Within RPBE, BaGa3AlThN6 (#1) (compare: mixture) is found to have a volume in RPBE of 14.77 Å³ per atom and a formation energy in RPBE of -0.609 eV per atom. Within HSE06, Ga2PoSe4 (#87) is found to have a theoretical least direct gap of 2.48 eV, a theoretical band gap with spin-orbit coupling of 2.22 eV and a theoretical least direct gap with spin-orbit coupling of 2.62 eV. Within HSE06, a randomly substituted solid solution of Sc0.7In1.3Ge2O7 (#12) (remark: The cell didn't keep the structure that is given, since the atoms of one kind of site moved 0.09 Å together, so its values are those of a distorted form) is found to have a theoretical band gap with spin-orbit coupling of 4.46 eV. Within r²SCAN, LuGeSi (#63) (remark: without LO-TO splitting) is found to have a highest zone-center phonon of 435 cm⁻¹. Sr2ZnSe2F2 (P-4m2) was studied in HSE06, where its lowest optical phonon at the zone centre (negative if imaginary) equals 76.32 cm⁻¹. CoSi2(110) (Fm-3m) grown on PtSi(101) (Pnma) was studied in r2SCAN+rVV10, where its work of separation equals 3.26 J/m², its shortest distance across equals 2.25 Å and its contact potential equals -0.09 eV. Within r2SCAN + SOC, NaBiB2O5 (#5) is found to have a valence spin splitting of 32 meV and a conduction spin splitting of 300 meV. Li2US3 (#12) was studied in r²SCAN, where its resistivity times mean free path along worst axis equals 842 ×10⁻¹⁶ Ω m² and its spin polarisation of current equals 100 %. Mg3ZrCo8 (R3m) was studied in r²SCAN, where its states at the Fermi level per eV per atom of its element (Zr 4d) equals 0.66 and its states at the Fermi level per eV per atom of its element (Co 3d) equals 1.04. Within r²SCAN, Cu4Al3 (#148) is found to have a resistivity times mean free path along worst axis of 16.4 ×10⁻¹⁶ Ω m². HgCd2Se3 (#9) was studied in HSE06, where its theoretical least direct gap equals 0.93 eV, its theoretical band gap with spin-orbit coupling equals 0.81 eV and its theoretical least direct gap with spin-orbit coupling equals 0.81 eV. Ca5Ni2As (#140) was studied in r²SCAN, where its magnetic moment equals 0.00 μB per atom. Within r²SCAN, YCoSn (#62) is found to have a bulk modulus of 78 GPa. Within G0W0 from r2SCAN, SrNiSn (#14) is found to have a lifetime of electrons at 2 eV by G0W0 of 5.8 fs, an inelastic mean free path of electrons at 2 eV by G0W0 of 2.1 nm, an inelastic mean free path of electrons at 5 eV by G0W0 of 0.65 nm, a lifetime of holes at 2 eV by G0W0 of 3.5 fs and an inelastic mean free path of holes at 2 eV by G0W0 of 0.4 nm. Li6AmO6 (#166) was studied in r²SCAN, where its formation energy equals -2.17 eV per atom. Cu2MgO4 (#88) (at 300 K) was studied in r²SCAN, where its median free path (heat carriers) equals 25 nm, its median speed (heat carriers) equals 3.5 km/s and its median lifetime (heat carriers) equals 6.0 ps. Al3PAsSb (#8) (+4.5% shear strain between [010] and [001]) was studied in r²SCAN, where its lowest optical phonon at the zone centre (negative if imaginary) equals 54.99 cm⁻¹. ordered Ba0.8Ca0.2H2 (#166) was studied in r²SCAN, where its distance to the next valence band equals 0.79 eV. RbCuPuCl5 (#15) was studied in r2SCAN+rVV10, where its magnetisation equals 0.25 T. Within r²SCAN, LiLaSn2O6 (R3) is found to have an electron effective mass of 0.43 electron masses. Within MACE-MPA-0 (machine-learned potential), AgScZr2 (#99) is found to have a lowest optical phonon at the zone centre (negative if imaginary) of 86.99 cm⁻¹. Within PBE0-1/3, Ga4NPAs2 (P-4m2) is found to have a theoretical band gap of 1.92 eV. Within r²SCAN, Ag(111) contact on Si(111) with interfacial Si replaced by C (0.65×10¹⁴ per cm²) (remark: an idealized interface; this method failed its lab check) is found to have a segregation energy (from the interior of Si) of -0.19 eV and a shift of the electron barrier (doped less clean) of -0.02 eV. A missing O atom in K3VO3S (#11) (site 4f at 0.05 0.52 0.24) was studied in r2SCAN with HSE06 band edges, where its transition level above valence band (+1/0) equals 2.31 eV and its transition level below conduction band (+1/0) equals 2.03 eV. AgTiTe3 (#11) was studied in r2SCAN+rVV10, where its states at Fermi level with spin-orbit coupling equals 0.37 per eV per atom. Within HSE06 + SOC, hole-type charge carriers in ordered In0.5Al0.5Sb (#160) is found to have a highest power factor over relaxation time (with a coefficient of at least 100 microvolt per K, 300 K) of 3.2 ×10¹⁰ W/(m K² s). Within r2SCAN+rVV10, SrSn2Te4 (Cmcm) is found to have a states at the Fermi level of 0.053 per eV per atom. AlGe2Te (#164) was studied in r2SCAN+rVV10, where its magnetic moment equals 0.00 μB per atom. Within r²SCAN, TmCu2Ge2 (#139) is found to have a bulk modulus of 115 GPa. Mg on the Te site in Mg3TeO6 (#146) was studied in HSE06, where its transition level above valence band (-3/-4) equals 4.20 eV and its transition level below conduction band (-3/-4) equals 0.84 eV. a (10-10)-oriented YSeF surface (#194) (7.0 Å film) was studied in HSE06, where its surface energy equals 0.73 J/m². MgHg4STe4 (#119) was studied in HSE06, where its formation energy equals -0.40 eV per atom.